{"formula": "Cu(001)/Si2N2O(110)", "xc": "r²SCAN+rVV10 with HSE06 band edges", "ΦBn [eV]": 4.12}